Calculated properties

HSE06+D3 predicts that a 2D sheet of ordered Hf0.25Zr0.25Ti0.5S2 (C2/m, #12) (N = 2 layers) has a cleavage energy E_cl of 0.3 J/m^2.
rVV10 gives a sheet of Pt3TeS2Se3 (Cm) (2 layers) a cleavage energy E_cl of 0.5 J/m^2.
r2SCAN+rVV10 predicts that a 2D sheet of KPb2C2O6F (P63/mmc, #194) (number of layers: 1) has a cleavage energy E_cl of 0.7 J/m^2.
r2SCAN+D3(BJ) predicts that a 2D sheet of ordered Hf0.5Zr0.5SSe (P21/m, #11) (N = 2 layers) has a cleavage energy E_cl of 0.3 J/m^2.
rVV10 gives a 2D sheet of ordered MoSSe0.5Te0.5 (Pm, #6) (N = 4 layers) a cleavage energy E_cl of 0.5 J/m^2.